compound; space group; method; bulk modulus K [GPa]
BaLaZnRuO₆; P1; r2SCAN; 151
Co₂ZrAl; Fm3̄m; r2SCAN; 150
Sr₃STe₂; P3̄m1; PET-OMAD-S (machine-learned potential); 39
Sr2RhIr3Sn4; P-4m2; r2SCAN; 112
NbFeNiRh; Pmmm; r2SCAN; 215
FeCoGa₂; P4/mmm; r2SCAN; 161
Mg3AgAu12; P4/mmm; r2SCAN; 130
Ni₅O₈; C2/m; r2SCAN+U; 170